Calculated properties

## orthorhombic RbLi(BH4)2 (Cmc2_1)
DFT-r2SCAN results
bulk modulus: 16 GPa

## monoclinic V6O13 (C2/m)
r2SCAN+U results
remark: In frozen waves, with the same functional and other k-points, the mode nearest to the one at 219i cm⁻¹ lies at 199i, so that frequency is doubtful
bulk modulus: 175 GPa

## hexagonal ZrCo6Ge6 (P6/mmm)
DFT-r2SCAN results
bulk modulus: 186 GPa

## rhombohedral Bi6VO12 (R-3)
DFT-r2SCAN results
bulk modulus: 86 GPa